Task: estimate the DFT-r2SCAN result for tetragonal Ni₈As [I4/mmm].
Answer: conventional cell volume 194.6 Å³, number of formula units Z 2 and volume per atom 10.81 Å³